First-principles data

ZnTe (space group F-43m), -0.8% uniaxial strain along [001] | PBE (remark: doubtful) | direction-averaged optical dielectric constant: 9.115 [experiment: unstrained ZnTe (cubic, F-43m): electronic permittivity 7.3 (300 K)]
cubic Ag3Pb (space group Pm-3m, cubic) | PET-OMAD-S (machine-learned potential) | mean atomic volume: 19 A^3/atom
LaRhH (space group Cmcm), (111) surface | r2SCAN+rVV10 | specific surface energy: 0.8 J m-2
Si3Ge3N8 (space group Pm), +1% biaxial strain in the (001) plane | mBJ | me*: 0.38 m_e
tetragonal SrMnN2 (space group I-42d, tetragonal) | PBEsol | total magnetic moment per atom: 0.0 μB/atom
trigonal Te2MoO9 (space group P-3m1, trigonal) | PBEsol | me*: 0.23 m_e
BaMg4Sb2Te2 (space group R-3m) | rev-vdW-DF2 | mass density: 4.56 g/cm^3
monoclinic dibarium trisilicate (Ba2Si3O8) (space group P2_1/c, monoclinic) | Boltzmann equation in r2SCAN | coherence fraction κC/(κP + κC) at 300 K from r2SCAN BTE calculations: 26 % | r2SCAN average phonon linewidth-to-frequency ratio at 300 K: 3.0 %
Sn3SeS2 (space group P3) | r²SCAN | static k value: 17
rhombohedral ScHI2 (space group R3m, rhombohedral), temperature: 300, carriers: holes, doping: 19 | r²SCAN | high-frequency dielectric constant used as input to AMSET: 6.2
hexagonal NbVSi4 (space group P6_422, hexagonal) | r²SCAN | bulk modulus: 183 GPa
tetragonal RhSbS4 (space group I4_1md, tetragonal) | r²SCAN | mass density: 4.81 g/cm^3 | signed distance to the hull of all other phases (positive above): 311 meV/atom | E_coh: 3.44 eV per atom | D(EF): 0.41 per eV per atom
Sb2O3 (space group R3m) | r²SCAN | total magnetic moment per atom: 0.0 μB/atom
WS2, sheet, two layers, turned 180°, S over a hollow | LDA | interlayer binding energy Eb of the two sheets: 0.152 J m-2
cubic KMgBr3 (space group Pm-3m, cubic) | r²SCAN | total magnetic moment per atom: 0.0 μB/atom
trigonal La2GeF2 (space group P-3m1, trigonal) | HSE06, on the structure from r2SCAN, of the electrons alone, at long wavelengths | HSE06 refractive index: 3.007 | birefringence at the HSE06 level: 1.016
cinnabar mercuric telluride, +2% biaxial strain in the (0001) plane | GW (G0W0@PBEsol) | theoretical Eg (direct): 1.347 eV [experiment: unstrained HgTe (F-43m): band gap 0.0 eV (300 K)]
rhombohedral Fe2Be3Zn (space group R-3m, rhombohedral) | PBE | mass density: 5.76 g/cm^3 | signed distance to the hull of all other phases (positive above): 130 meV/atom | E_coh: 3.77 eV per atom | D(EF): 0.38 per eV per atom
LiCdI3 (space group P3m1) | vdW-DF3-opt2 | total magnetic moment per atom: 0.0 μB/atom
rhombohedral W4Mo (space group R-3m, rhombohedral) | PET-OMAD-S (machine-learned potential) | mean atomic volume: 16 A^3/atom
rock-salt cadmium(II) oxide, at 4 GPa | WC (remark: doubtful) | electronic density of states near the Fermi level (within about 0.2 eV): 0.042 states/eV per atom
tetragonal ZrGeAs (space group P4/nmm, tetragonal) | PBEsol | mass density: 7.19 g/cm^3 | D(EF): 0.32 per eV per atom
cubic perovskite rubidium lead tribromide, at 6 GPa | PBE | mean atomic volume: 35 A^3/atom
rhombohedral KSbTe2 (space group R-3m, rhombohedral) | r²SCAN | high-frequency dielectric constant: 11.83
trigonal V2CN (space group P3m1, trigonal), on the lattice of Nb2CN | vdW-DF2 | electronic density of states near the Fermi level (within about 0.2 eV): 0.940 states/eV per atom | average vF: 1.214 10⁵ m/s | spin polarization P close to the Fermi level: 98.22 % | highest spin magnetic moment among all atomic sites: 1.984 μ_B
rock-salt lanthanum monotelluride (space group Fm-3m, cubic), -4.5% biaxial strain in the (111) plane, other dimensions held | r²SCAN | 300 K lattice-scattering resistivity in the basal plane: 20.19 uOhm cm | c-axis resistivity due to electron-phonon scattering at 300 K: 19.98 uOhm cm | electron-phonon interaction constant lambda: 0.384 | mean free path of electrons at 300 K: 7.082 nm [experiment: unstrained LaTe (NaCl type, Fm-3m): resistivity 50 μΩ cm]
monoclinic CrO(SO4) (space group Cm, monoclinic) | r2SCAN+U | mass density: 3.18 g/cm^3
bcc rubidium, +0.8% biaxial strain in the (001) plane | PBEsol (remark: doubtful: the k-mesh, or the interpolation on it, may be too coarse) | energy relative to the unstrained structure: -0.199 meV/atom | average of the two in-plane principal stresses (tension taken as positive): -0.013 GPa
H2FeO2 (space group P-3m1), sheet, 3 layers | vdW-DF | cleaving energy: 0.5 J m-2
rhombohedral dibarium nitride (Ba2N) (space group R-3m, rhombohedral), -2.4% biaxial strain in the (0001) plane | revPBE | electronic density of states near the Fermi level (within about 0.2 eV): 0.631 states/eV per atom | average vF: 2.814 10⁵ m/s
Co2CrI6 (space group Pnnm) | r2SCAN+U+rVV10 | E_f: -0.3 eV per atom
tetragonal AcCo2As2 (space group I4/mmm, tetragonal) | r²SCAN (remark: the magnetic order is undecided) | max. atomic moment: 1.00 μ_B | volume magnetization μ0M: 0.25 T | Fermi-level spin polarization magnitude: 14 % | FM stabilisation energy against the most favourable competing order: 2 meV per magnetic atom